DFT results

When trigonal SrCuScF6 (P-31c) is calculated with r2SCAN, the volume of the conventional unit cell (Z = 2) is 274.7 Å³ and the volume per atom is 15.26 Å³.
We ran r2SCAN on tetragonal Hf2MnRh (P4/mmm) and found that its volume of the conventional unit cell is 64.74 Å³, its number of formula units Z is 1 and its volume per atom is 16.18 Å³.
When cubic PbSn (Pm-3m) is calculated with r2SCAN, the volume of the conventional unit cell (Z = 1) is 58.13 Å³.
We ran SevenNet-0 (machine-learned potential) on monoclinic Mg2Zn2SSe3 (Cm) and found that its volume of the conventional unit cell is 389.6 Å³ and its number of formula units Z is 2.
When Zn3Hg3Se4Te2 (Cm) is calculated with MACE-MPA-0 (machine-learned potential), the volume of the conventional unit cell (24 atoms) is 697.7 Å³.
We ran PBEsol on tetragonal V2Pb (I4/mmm) and found that its volume of the conventional unit cell is 97.45 Å³ and its number of formula units Z is 2.
When anti-NiAs-type CrH is calculated with BLYP, the volume of the conventional unit cell (4 atoms) is 27.88 Å³.
We ran PET-OMAD-S (machine-learned potential) on triclinic Ga3As3Te4Se2 (P-1) and found that its volume of the conventional unit cell is 285.5 Å³ and its number of formula units Z is 1.
When trigonal Li3AcBi2 (P-3m1) is calculated with MS0, the volume of the conventional unit cell (Z = 1) is 150.9 Å³ and the volume per atom is 25.15 Å³.
When rhombohedral Cs2HfTe3O12 (R-3m) is calculated with r2SCAN, the volume of the conventional unit cell (hexagonal axes, 54 atoms) is 827.8 Å³ and the volume per atom is 15.33 Å³.
We ran HSE06 on orthorhombic SrCdO2 (Pmmm) and found that its volume of the conventional unit cell is 179.3 Å³, its number of formula units Z is 3 and its volume per atom is 14.94 Å³.
We ran r²SCAN+rVV10 on trigonal TmAgPo2 (P-3m1) and found that its volume of the conventional unit cell (4 atoms) is 119.2 Å³.